LiBaInP2 (C2/m); PBE; unit cell volume 502.2 Å³; number of formula units Z 4; volume per atom 25.11 Å³
Cu₃Ir₂La₃ (No. 63); r2SCAN; unit cell volume (Z = 4) 715.8 Å³; volume per atom 22.37 Å³
Al₂SrGe₂O₈ (No. 147); PBEsol; unit cell volume (13 atoms) 192.3 Å³; volume per atom 14.79 Å³
ScTi3 (Pmmn); PET-OMat-S (machine-learned potential); unit cell volume (8 atoms) 151.1 Å³